We ran DFT-LDA on UAu2Al2 in Cmme (remark: not the ground state) and found that its volume is 18.6 Å³ per atom.

We ran DFT (r2SCAN) on RbSn(SO4)2 in P-3 and found that its energy above hull is 67 meV/atom, its cohesive energy is 4.31 eV/atom, its density is 3.55 g/cm³ and its formation energy with spin-orbit coupling is -1.583 eV/atom.

When the Hf3Si2–InAlAs2(001) interface is calculated with r²SCAN with HSE06 band edges (remark: this method failed a lab check: a barrier's change between two contacts on one III–V crystal; this method failed a lab check: a barrier's change between two nitrides or other such compounds on Si or Ge), the electron barrier is 0.28 eV and the hole barrier is 1.08 eV.

When CuN4H12I4 in C2/m is calculated with r²SCAN+rVV10, the energy above hull is 53 meV/atom, the cohesive energy is 3.12 eV/atom, the density is 3.39 g/cm³ and the formation energy with spin-orbit coupling is -0.393 eV/atom.